With PET-OMAD-S (machine-learned potential), we obtain for L12 SnNi3 (Pm-3m) (+0.8% uniaxial strain along [001]) a lowest optical phonon at the zone centre (negative if imaginary) of 144.3 cm⁻¹.
With r²SCAN, we obtain for orthorhombic Au2Ag3Y2 (Cmmm) a permittivity at 633 nm (ε1) of -5.0 and a permittivity at 633 nm (ε2) of 17.
Calculations on monoclinic GeAsTe3 (P21/m) with r²SCAN+rVV10 yield a density of 6.15 g/cm³, an energy above competing phases of 52 meV/atom, a cohesive energy of 2.91 eV/atom and a states at Fermi level of 0.35 per eV per atom.
With r²SCANh, we obtain for FeB-type titanium monosilicide (Pnma) a volume of 14.6 Å³/atom.